Calculated properties

Crystal & Space group & Method & Result \\
\hline
C$_{11}$H$_{19}$N$_3$O$_3$ & P1, #1 & r2SCAN+SOC & valence spin splitting 0.00 meV; conduction spin splitting 0.00 meV \\
LiPbNpO5 & C2/c & r2SCAN+SOC & valence spin splitting 0.00 meV; valence spin splitting coefficient α 0.00 eV Å; conduction spin splitting 0.00 meV; conduction spin splitting coefficient α 0.00 eV Å \\
Fr$_3$Ge$_2$Cl$_7$ & I4/mmm, #139 & r2SCAN+SOC & valence spin splitting 0.00 meV; valence spin splitting coefficient α 0.00 eV Å; conduction spin splitting 0.00 meV; conduction spin splitting coefficient α 0.00 eV Å \\
Cs4AuHCl2 & P2/m & r2SCAN+SOC & valence spin splitting 0.00 meV; valence spin splitting coefficient α 0.00 eV Å; conduction spin splitting 0.00 meV; conduction spin splitting coefficient α 0.00 eV Å \\
Zn$_2$Ti$_3$O$_8$ & P4$_3$32, #212 & r2SCAN+SOC & valence spin splitting 6 meV; conduction spin splitting 0.00 meV \\
C$_7$H$_{11}$ClN$_2$O$_2$S & P$\bar{1}$, #2 & r2SCAN+SOC & valence spin splitting 0.00 meV; valence spin splitting coefficient α 0.00 eV Å; conduction spin splitting 0.00 meV; conduction spin splitting coefficient α 0.00 eV Å \\
Y2Br2F & C2/m & r2SCAN+SOC & valence spin splitting 0.00 meV; valence spin splitting coefficient α 0.00 eV Å; conduction spin splitting 0.00 meV; conduction spin splitting coefficient α 0.00 eV Å \\
KTlSO$_4$ & P2$_1$/m, #11 & r2SCAN+SOC & valence spin splitting 0.00 meV; valence spin splitting coefficient α 0.00 eV Å; conduction spin splitting 0.00 meV; conduction spin splitting coefficient α 0.00 eV Å \\
TlSc$_5$S$_8$ & C2/m, #12 & r2SCAN+SOC & valence spin splitting 0.00 meV; valence spin splitting coefficient α 0.00 eV Å; conduction spin splitting 0.00 meV; conduction spin splitting coefficient α 0.00 eV Å \\
CuSc$_2$NpO$_8$ & C2/m, #12 & r2SCAN+SOC & valence spin splitting 0.00 meV; valence spin splitting coefficient α 0.00 eV Å; conduction spin splitting 0.00 meV; conduction spin splitting coefficient α 0.00 eV Å \\
Ga$_4$SnO$_7$ & Pmn2$_1$, #31 & r2SCAN+SOC & valence spin splitting 0.00 meV; conduction spin splitting 16 meV; conduction spin splitting coefficient α 0.20 eV Å \\
Rb$_2$Ag$_2$ThTe$_4$ & C2/m, #12 & r2SCAN+SOC & valence spin splitting 0.00 meV; valence spin splitting coefficient α 0.00 eV Å; conduction spin splitting 0.00 meV; conduction spin splitting coefficient α 0.00 eV Å \\
Rb$_3$(B$_{12}$H$_{12}$)Cl & R$\bar{3}$m, #166 & r2SCAN+SOC & valence spin splitting 0.00 meV; valence spin splitting coefficient α 0.00 eV Å; conduction spin splitting 0.00 meV; conduction spin splitting coefficient α 0.00 eV Å \\
BaGaThN$_3$ & P2$_1$/m, #11 & r2SCAN+SOC & valence spin splitting 0.00 meV; valence spin splitting coefficient α 0.00 eV Å; conduction spin splitting 0.00 meV; conduction spin splitting coefficient α 0.00 eV Å \\
C$_{18}$H$_{18}$Br$_2$N$_2$O$_2$ & P$\bar{1}$, #2 & r2SCAN+SOC & valence spin splitting 0.00 meV; valence spin splitting coefficient α 0.00 eV Å; conduction spin splitting 0.00 meV; conduction spin splitting coefficient α 0.00 eV Å \\
Rb$_3$TlTe$_2$O$_8$ & P$\bar{3}$m1, #164 & r2SCAN+SOC & valence spin splitting 0.00 meV; valence spin splitting coefficient α 0.00 eV Å; conduction spin splitting 0.00 meV; conduction spin splitting coefficient α 0.00 eV Å \\
C$_{18}$H$_{30}$Br$_2$N$_6$O$_8$ & P$\bar{1}$, #2 & r2SCAN+SOC & valence spin splitting 0.00 meV; valence spin splitting coefficient α 0.00 eV Å; conduction spin splitting 0.00 meV; conduction spin splitting coefficient α 0.00 eV Å \\
HgBeO$_2$ & I$\bar{4}$2d, #122 & r2SCAN+SOC & valence spin splitting 15 meV; conduction spin splitting 0.00 meV; conduction spin splitting coefficient α 0.06 eV Å \\
Cs$_4$SnS$_4$ & P4$_2$/nmc, #137 & r2SCAN+SOC & valence spin splitting 0.00 meV; valence spin splitting coefficient α 0.00 eV Å; conduction spin splitting 0.00 meV; conduction spin splitting coefficient α 0.00 eV Å \\
AlF3 & Cmmm & r2SCAN+SOC & valence spin splitting 0.00 meV; valence spin splitting coefficient α 0.00 eV Å; conduction spin splitting 0.00 meV; conduction spin splitting coefficient α 0.00 eV Å \\
high carnegieite (NaAlSiO$_4$) & - & r2SCAN+SOC & valence spin splitting 2 meV; conduction spin splitting 0.00 meV \\
Ti$_2$Pt$_2$SnSi & Pm, #6 & r2SCAN+SOC & valence spin splitting 0.00 meV; conduction spin splitting 0.00 meV; conduction spin splitting coefficient α 0.05 eV Å \\
Th(SO$_4$)(TeO$_3$) & P2$_1$/c, #14 & r2SCAN+SOC & valence spin splitting 0.00 meV; valence spin splitting coefficient α 0.00 eV Å; conduction spin splitting 0.00 meV; conduction spin splitting coefficient α 0.00 eV Å \\
Ba$_2$PbTe$_3$ & Immm, #71 & r2SCAN+SOC & valence spin splitting 0.00 meV; valence spin splitting coefficient α 0.00 eV Å; conduction spin splitting 0.00 meV; conduction spin splitting coefficient α 0.00 eV Å \\
K$_4$SeS & R$\bar{3}$m, #166 & r2SCAN+SOC & valence spin splitting 0.00 meV; valence spin splitting coefficient α 0.00 eV Å; conduction spin splitting 0.00 meV; conduction spin splitting coefficient α 0.00 eV Å \\
Rb$_2$KTcO$_4$ & I$\bar{4}$, #82 & r2SCAN+SOC & valence spin splitting 15 meV; valence spin splitting coefficient α 0.05 eV Å; conduction spin splitting 0.00 meV \\
RbSnSeS$_2$ & P$\bar{1}$, #2 & r2SCAN+SOC & valence spin splitting 0.00 meV; valence spin splitting coefficient α 0.00 eV Å; conduction spin splitting 0.00 meV; conduction spin splitting coefficient α 0.00 eV Å \\
ZrAuAl & F$\bar{4}$3m, #216 & r2SCAN+SOC & valence spin splitting 13 meV; valence spin splitting coefficient α 0.46 eV Å; conduction spin splitting 0.00 meV; conduction spin splitting coefficient α 0.05 eV Å \\
C$_4$H$_6$N$_8$O$_4$ & Fdd2, #43 & r2SCAN+SOC & valence spin splitting 0.00 meV; conduction spin splitting 0.00 meV \\
Na$_6$Sn$_2$Se$_7$ & C2/c, #15 & r2SCAN+SOC & valence spin splitting 0.00 meV; valence spin splitting coefficient α 0.00 eV Å; conduction spin splitting 0.00 meV; conduction spin splitting coefficient α 0.00 eV Å \\
C5H7N5O6 & P-1 & r2SCAN+SOC & valence spin splitting 0.00 meV; valence spin splitting coefficient α 0.00 eV Å; conduction spin splitting 0.00 meV; conduction spin splitting coefficient α 0.00 eV Å \\
AuAsTe & Pca2$_1$, #29 & r2SCAN+SOC & valence spin splitting 3 meV; conduction spin splitting 13 meV \\